LaPdScTe₃ (P2₁/m, #11) by r2SCAN+rVV10 => Sc quadrupolar coupling constant CQ (absolute value) 4.06 MHz, highest zero-field quadrupole resonance frequency of the Sc nuclei 0.827 MHz
BaPdBi₂ (Cmcm, #63) by r2SCAN+rVV10 => Pd quadrupolar coupling constant CQ (absolute value) 29.5 MHz, highest zero-field quadrupole resonance frequency of the Pd nuclei 8.83 MHz